{"compound": "Y3ScAu4", "space_group": "P4/mmm, no. 123", "method": "r2SCAN meta-GGA", "PDOS(EF) of yttrium 4d orbitals per eV per atom of Y": 0.65, "PDOS(EF) of scandium 3d orbitals per eV per atom of Sc": 0.79, "PDOS(EF) of gold 5d orbitals per eV per atom of Au": 0.079}
{"compound": "EuPdCd", "space_group": "Pnma, no. 62", "method": "r2SCAN meta-GGA", "magnetic polarization J [T]": 1.18, "P(EF) [%]": 38}